DFT results

compound, symmetry, method, result
half-Heusler lithium zinc nitride, -, r2SCAN, Kurtz–Perry effective second-harmonic generation coefficient dKP 20.7 pm/V; maximum SHG coefficient d for parallel pump and harmonic polarizations 28.3 pm/V; refractive index (RI) 2.537; Miller's rule coefficient Δ 0.129 pm/V
SrCu₂F₈ (strontium copper fluoride), I422, r2SCAN, Kurtz–Perry effective second-harmonic generation coefficient dKP 0.00 pm/V; maximum SHG coefficient d for parallel pump and harmonic polarizations 0.00 pm/V
NbSeO₅, P1, r2SCAN, Kurtz–Perry effective second-harmonic generation coefficient dKP 7.32 pm/V; maximum SHG coefficient d for parallel pump and harmonic polarizations 15.6 pm/V; Miller's rule coefficient Δ 0.228 pm/V
K2S2, P-62m, r2SCAN, Kurtz–Perry effective second-harmonic generation coefficient dKP 0.07 pm/V; maximum SHG coefficient d for parallel pump and harmonic polarizations 0.11 pm/V; Miller's rule coefficient Δ 0.009 pm/V
BaSrInSbO6, F-43m, r2SCAN, Kurtz–Perry effective second-harmonic generation coefficient dKP 0.16 pm/V; maximum SHG coefficient d for parallel pump and harmonic polarizations 0.22 pm/V; refractive index (RI) 2.011; Miller's rule coefficient Δ 0.006 pm/V
polar orthorhombic zirconium oxide, -, r2SCAN, Kurtz–Perry effective second-harmonic generation coefficient dKP 5.23 pm/V; maximum SHG coefficient d for parallel pump and harmonic polarizations 9.82 pm/V; Miller's rule coefficient Δ 0.079 pm/V